Calculated properties

At the r2SCAN+rVV10 level, a (001) slab of C$_{9}$H$_{10}$AgNO$_{2}$ [P2$_{1}$] (H termination above H (out of CH), C (out of CH), H, C, C and CH, from the bulk band edges) shows an E$_{vac}$ − E$_{CBM}$ of 1.53 eV.
At the r2SCAN meta-GGA level, Al$_{5}$Fe$_{2}$Ge$_{3}$ [R$\bar{3}$m] shows a cell volume per atom of 17.1 Å3/atom.